DFT results

- beta-GaS [P63/mmc]: r2SCAN+rVV10 cell volume V (8 atoms) 172.5 Å³
- cobalt palladium silicide (Co3PdSi8) [C2/m]: GFN1-xTB (tight binding) volume of the conventional unit cell (Z = 2) 346.2 Å³
- lead iridium fluoride (PbIrF7) [P-1]: r2SCAN+rVV10 unit-cell volume (Z = 2) 239.0 Å³
- ordered BiSeI0.25Br0.5Cl0.25 [Cm]: rVV10 cell volume 794.3 Å³, number of atoms in the cell 24, volume per atom 33.10 Å³
- double perovskite Ca3WO6: HSEsol conventional cell volume 250.6 Å³, number of atoms in the cell 20, volume per atom 12.53 Å³
- Na4Co3IrTe8 [R-3m]: SevenNet-l3i5 (machine-learned potential) volume of the unit cell (hexagonal axes, Z = 3) 1359 Å³
- CsBrF2 [P63/mmc]: BEEF-vdW cell volume V (Z = 2) 270.8 Å³
- lithium tantalum oxide (LiTaO3) [R-3c]: PET-OMat-S+D3(BJ) (machine-learned potential) conventional cell volume (hexagonal axes) 319.8 Å³, number of atoms in the cell 30, volume per atom 10.66 Å³
- ScTaN2O [Fmmm]: HSE unit cell volume (Z = 8) 464.2 Å³
- MgMnCo2 intermetallic [R-3m]: HSEsol (remark: doubtful) cell volume V (hexagonal axes, 12 atoms) 177.3 Å³, volume per atom 14.78 Å³
- Y2Co3Ni9P7 [P-6]: GGA-PBE unit cell volume 257.2 Å³, number of formula units Z 1, volume per atom 12.25 Å³
- Sr2ZrO3F2 [P4/nmm]: SevenNet-l3i5 (machine-learned potential) conventional cell volume (16 atoms) 259.8 Å³, volume per atom 16.24 Å³